Calculations on Au$_3$Sn$_6$BiSb$_2$ in #12 with HISS yield a unit cell volume of 619.0 Å³, a number of atoms in the cell of 24 and a volume per atom of 25.79 Å³.

With r2SCAN+rVV10, we obtain for CsMgAlS3 in C2221 a unit cell volume of 668.6 Å³ and a number of atoms in the cell of 24.

Calculations on PtAsS in #198 with LAK yield a unit cell volume (Z = 4) of 227.1 Å³ and a volume per atom of 18.92 Å³.

With DFT-PBEsol, we obtain for ordered Mg$_{0.5}$Zn$_{0.5}$Se in #156 a unit cell volume (4 atoms) of 97.04 Å³.

With GFN1-xTB (tight binding), we obtain for copper a unit cell volume (4 atoms) of 55.91 Å³ and a volume per atom of 13.98 Å³.

Calculations on Cu$_2$NiO$_3$ in #5 with DFT-r2SCAN yield a unit cell volume of 115.3 Å³ and a number of atoms in the cell of 12.

Calculations on InGa$_2$Al$_3$Sb$_6$ in #156 with HSEsol yield a unit cell volume (Z = 1) of 352.5 Å³ and a volume per atom of 29.38 Å³.

Calculations on ScGaO$_3$ in #155 with MACE-MPA-0+D3(BJ) (machine-learned potential) yield a unit cell volume (hexagonal axes) of 323.5 Å³, a number of atoms in the cell of 30 and a volume per atom of 10.78 Å³.

With MACE-MPA-0 (a learned potential that was trained on PBE), at its own relaxed structure and not DFT's, we obtain for FeB-type hafnium monosilicide a unit cell volume (8 atoms) of 136.2 Å³ and a volume per atom of 17.02 Å³.

Calculations on B2 WMo with PET-OMAD-S (machine-learned potential) yield a unit cell volume of 31.00 Å³ and a number of formula units Z of 1.

With DFT-PBEsol, we obtain for La3YSi4 in Amm2 a unit cell volume (Z = 2) of 382.2 Å³ and a volume per atom of 23.89 Å³.

Calculations on Li$_2$AuPtCd$_4$ in #160 with DFT-PBE yield a unit cell volume (hexagonal axes) of 437.9 Å³ and a number of formula units Z of 3.

Calculations on KLaSn$_2$Se$_6$ in #123 with DFT-r2SCAN yield a unit cell volume of 291.6 Å³ and a number of atoms in the cell of 10.

Calculations on CsGaH$_4$ in #216 with r2SCAN+D4 yield a unit cell volume (24 atoms) of 480.1 Å³ and a volume per atom of 20.00 Å³.

With DFT-r2SCAN, we obtain for SrMgAsH in #156 a unit cell volume (Z = 1) of 81.40 Å³ and a volume per atom of 20.35 Å³.

With r2SCAN+SOC, we obtain for K$_2$ThSnS$_4$ in #10 a unit cell volume of 225.0 Å³ and a number of atoms in the cell of 8.

Calculations on Sc$_2$Mn$_2$GeSiC in #8 with DFT-r2SCAN yield a unit cell volume of 207.8 Å³, a number of atoms in the cell of 14 and a volume per atom of 14.84 Å³.

With PBE+D3, we obtain for B-α caesium tin iodide a unit cell volume (Z = 1) of 246.2 Å³.

With HSE06+D3, we obtain for AlSbSe in #11 a unit cell volume (Z = 2) of 180.0 Å³.

With vdW-DF2, we obtain for CuGa$_2$PSe$_2$ in #119 a unit cell volume (Z = 2) of 296.5 Å³.

With DFT-r2SCAN, we obtain for LBO (LBO) in #33 a unit cell volume (36 atoms) of 319.7 Å³.

Calculations on neodymium hydride oxide in #129 with DFT-r2SCAN yield a unit cell volume (24 atoms) of 347.5 Å³.

Calculations on CeAuBr$_6$ in #12 with r2SCAN+rVV10 yield a unit cell volume (Z = 2) of 525.4 Å³.

Calculations on LuAl$_3$ in #194 with DFT-r2SCAN yield a unit cell volume of 147.0 Å³, a number of atoms in the cell of 8 and a volume per atom of 18.37 Å³.

With DFT-r2SCAN, we obtain for Ba$_2$HfNbTe$_6$ in #2 a unit cell volume (40 atoms) of 1400 Å³.

Calculations on cubic antiperovskite La$_3$AlN with DFT-r2SCAN yield a unit cell volume (Z = 1) of 132.8 Å³.

With AM05, we obtain for PtAg3 in Pm-3m a unit cell volume (4 atoms) of 64.85 Å³ and a volume per atom of 16.21 Å³.

With DFT-r2SCAN, we obtain for ScVNi$_2$Sn$_2$ in #31 a unit cell volume (Z = 2) of 210.5 Å³.

With DFT-PBE, we obtain for niobium diboride in #65 a unit cell volume (Z = 2) of 55.63 Å³.

With DFT-r2SCAN, we obtain for BaNiIr$_2$ in #160 a unit cell volume (hexagonal axes) of 271.4 Å³ and a number of atoms in the cell of 12.

Calculations on LiAgTe in P4/nmm with HSEsol yield a unit cell volume (6 atoms) of 128.2 Å³ and a volume per atom of 21.36 Å³.

With DFT-r2SCAN, we obtain for CaGe$_2$Br$_6$ in #162 a unit cell volume (Z = 1) of 277.2 Å³.